First-principles data

Task: estimate the r²SCAN result for WCoPt14 [P4/mmm].
Answer: volume of the conventional unit cell (Z = 1) 241.4 Å³

Task: estimate the r²SCAN result for OsO2 [C2/m].
Answer: volume of the conventional unit cell (Z = 6) 189.4 Å³

Task: estimate the PBE+D3(BJ) result for TaMoSe4 [P-6m2].
Answer: cell volume (6 atoms) 121.9 Å³ and volume per atom 20.32 Å³

Q: What does r²SCAN give for KInS [Cmcm]?
A: The unit cell volume (Z = 4) is 357.0 Å³ and the volume per atom is 29.75 Å³.